First-principles data

Compound  Symmetry  Functional  Result
Rb2CsNbO4  I-42m, no. 121  HSE06  unit cell volume (16 atoms) 405.1 Å³
B2 YAu  -  PBEsol  cell volume 44.67 Å³; number of formula units Z 1
Lu2ZrS5  C2/m, no. 12  r²SCAN+rVV10  volume of the unit cell (16 atoms) 383.8 Å³
Ga6As4PSb  P1, no. 1  PBEsol  unit cell volume (12 atoms) 280.5 Å³; volume per atom 23.37 Å³
AgC3O4N  Pbca, no. 61  r²SCAN  unit cell volume (Z = 8) 812.2 Å³
Pb3HgTe4  P1, no. 1  PBEsol  cell volume V 523.3 Å³; number of atoms in the cell 16
ZnVN2  R-3m, no. 166  r²SCAN+D3(BJ)-ATM  unit-cell volume (hexagonal axes) 110.0 Å³; number of atoms in the cell 12; volume per atom 9.168 Å³
Ba3MoO6  Fm-3m, no. 225  r²SCAN  unit cell volume (Z = 4) 690.0 Å³
MgGe2O5  P-1, no. 2  r²SCAN  unit cell volume 162.0 Å³; number of atoms in the cell 16
Sr2Rh3CuBi4  P-4m2, no. 115  r²SCAN+rVV10  cell volume 239.2 Å³; number of formula units Z 1
PbNbO3  Pm-3m, no. 221  PBEsol  unit cell volume (Z = 1) 65.80 Å³
MgCdSn2Sb4  I-4  PET-OMat-S (machine-learned potential)  cell volume 577.5 Å³; number of formula units Z 2